Calculated properties

When galena (PbS) [Fm-3m] is calculated with rSCAN, the volume of the conventional unit cell is 210.8 Å³ and the number of atoms in the cell is 8.

We ran HSEsol on scheelite-type WEuO₄ and found that its volume of the conventional unit cell (24 atoms) is 339.1 Å³ and its volume per atom is 14.13 Å³.